Calculated properties

rutile SnO2 in P4_2/mnm, no. 136, missing oxygen atom adjacent to tantalum substituting for tin (v_O–Ta_Sn)
functional: r2SCAN
(+1/+3) thermodynamic transition level above the valence band edge: 1.31 eV

Ga2AlN3 in Imm2, Mg on Al's site
functional: r²SCAN with HSE06 band edges
remark: further charges may be stable
(−1/0) thermodynamic transition level above the valence band edge: 0.79 eV
(−1/0) thermodynamic transition level below the conduction band edge: 2.98 eV

Be2Sn2As3P in C2, Sn vacancy
functional: HSE06
(0/+1) thermodynamic transition level above the valence band edge: 0.16 eV
(0/+1) thermodynamic transition level below the conduction band edge: 1.20 eV

rhombohedral CdZn4Se5 in R3m, no. 160, zinc interstitial (Zn_i)
functional: r²SCAN with HSE06 band edges
remark: further charges may be stable
(0/+2) thermodynamic transition level above the valence band edge: 1.80 eV
(0/+2) thermodynamic transition level below the conduction band edge: 0.10 eV